DFT results

SnCd3SSe3 [R3m] / MS0 / mean atomic volume: 23.4 A^3/atom
AlB2-type B2Zr / phonons alone in r2SCAN, at 300 K / r2SCAN electron mean free path at room temperature, including any spin-orbit correction: 47.2 nm / phonon-limited electrical resistivity at room temperature: 5.16 μΩ-cm [measured: resistivity = 9.2 μΩ cm (298 K)]
F6MgOs [#148] / DFT (r2SCAN) / cohesive energy with SOC: 4.46 eV per atom
As2Ba2Ca2O [#139] / r2SCAN+rVV10 / CBM effective mass: 0.26 m₀